{"formula": "Ba3Bi2MnO9", "sg": "P-3m1", "xc": "r²SCAN+U", "E_hull [meV per atom]": 41, "density of states at the Fermi energy [per eV per atom]": 0.07, "bare Sommerfeld coefficient [mJ/(mol K²)]": 2.6, "crystallographic density Dx [g/cc]": 7.67, "formation energy with SOC [eV atom⁻¹]": -2.131}
{"formula": "amorphous indium-silicon-tellurium (17 at.% In, 22 at.% Si and 61 at.% Te)", "xc": "r²SCAN+rVV10", "remark": "a learned potential made the glass", "lattice vibrational entropy at 300 K [k_B per atom]": 5.26, "ZPVE [meV per atom]": 26.7}